According to GGA-PBE, GeO2 in I-4m2 (remark: doubtful) has a mh* (harmonic average over directions) of 4.929 m_0.